Computed values

Calculations on the Ta₄CoBe (211) surface (space group P4/mcc) (nonmagnetic calculation) with DFT-r2SCAN yield a surface energy of 2.80 J/m2. Calculations on the Mo₃Cr (103) surface (space group P4/nmm) with DFT-r2SCAN yield a surface energy of 2.96 J/m2. Calculations on the (100) surface of Y4BS3 (space group I4/mmm) with DFT-PBEsol yield a surface energy of 0.81 J/m2. With DFT-r2SCAN, we obtain for the ScPd₄Au (100) surface (space group Cmmm) (4.0 Å thick layer) a surface energy of 1.65 J/m2. With DFT-r2SCAN, we obtain for the BaCu₄Ag (110) surface (space group Cmmm) a surface energy of 0.90 J/m2. Calculations on the Cd₄ZnSeTe₄ (11-20) surface (space group R3m) (8.9 Å thick layer) with vdW-DF3-opt2 (remark: doubtful: it includes the strain energy of another functional's geometry) yield a surface energy of 0.33 J/m2. Calculations on the Sr₂Pd (100) surface (space group Pnma) with DFT-r2SCAN yield a surface energy of 0.41 J/m2. With DFT-r2SCAN, we obtain for the V₂B₃ (010) surface (space group Cmcm) (outermost layer V, subsurface B) a surface energy of 3.74 J/m2. With MACE-MPA-0 (machine-learned potential), we obtain for the (100) surface of BaAuIn3 (space group I4mm) (4.7 Å film) a surface energy of 0.53 J/m2. With DFT-r2SCAN, we obtain for the Ag₇Al₃ (102) surface (space group Amm2) a surface energy of 1.01 J/m2. With r²SCAN+rVV10, we obtain for the BaSb₂Te₄ (10-1) surface (space group C2/m) a surface energy of 0.21 J/m2. Calculations on the (011) surface of MnAu5 (space group Pmmn) with DFT-r2SCAN yield a surface energy of 1.11 J/m2. With DFT-r2SCAN, we obtain for the Ba₂CuUO₆ (101) surface (space group I4/m) (remark: may be polar) a surface energy of 1.01 J/m2. Calculations on the BaLa₂ZnS₅ (102) surface (space group I4/mcm) (outermost layer La, subsurface S) with DFT-r2SCAN yield a surface energy of 0.63 J/m2. Calculations on the La₂Ni₄ZnSi₃ (102) surface (space group P-4m2) (nonmagnetic calculation) with DFT-r2SCAN yield a surface energy of 1.42 J/m2. With DFT-PBEsol, we obtain for the (010) surface of Ca2C2At (space group C2/c) (8.5 Å film) a surface energy of 0.69 J/m2. Calculations on the LaZnPO (103) surface (space group P4/nmm) with r²SCAN+rVV10 (remark: may be polar) yield a surface energy of 1.13 J/m2. Calculations on the V₂P₄S₁₃ (110) surface (space group P-1) with r²SCAN+rVV10 yield a surface energy of 0.25 J/m2. Calculations on the wolfram (321) surface with DFT-r2SCAN yield a surface energy of 3.81 J/m2. Experimentally, W (Im-3m) has a mean surface energy of 2.9 J/m² (crystal-vapour). With DFT-PBEsol, we obtain for the Ti₂CuSb₃ (111) surface (space group P-4m2) a surface energy of 1.09 J/m2. Calculations on the α-arsenic(II) sulfide (20-1) surface with r²SCAN+rVV10 yield a surface energy of 0.20 J/m2. With DFT-r2SCAN, we obtain for the (100) surface of Ge3O4 (space group P42/mbc) (ending in Ge (out of GeO2) over 2 O (out of GeO2) and Ge) a surface energy of 0.30 J/m2. With DFT-HSE06, we obtain for the LaIrZn (001) surface (space group Pnma) (12.3 Å thick layer) (remark: doubtful: it includes the strain energy of another functional's geometry) a surface energy of 1.16 J/m2. Calculations on the Pd₃Ag₂Sn (010) surface (space group Cmmm) (6.1 Å thick layer) with DFT-r2SCAN yield a surface energy of 1.25 J/m2.